First-principles data

We ran PBEsol, with HSE06's band energies on CuAlTeSe (Cc) and found that its percentage of hole resistivity due to acoustic phonon scattering (rounded to the nearest 5%) is 5 %, its hole momentum relaxation time is 77 fs, its hole mobility along the highest-mobility axis (full matrix elements) is 350 cm² V⁻¹ s⁻¹, its abs(S) at n_h = 10¹⁸ cm⁻³ (same model) is 380 μV K⁻¹, its density of states effective mass m*_d of holes from HSE06 bands is 0.53 m_0 and its weighted mobility of holes is 87 cm² V⁻¹ s⁻¹.